DFT-r2SCAN predicts that TlPO3 (thallium metaphosphate) [P21/c, no. 14] has an electrons per atom (filled shells, O 2p) of 5.0 and a band centre from the valence band top (filled shells, O 2p) of -3.06 eV.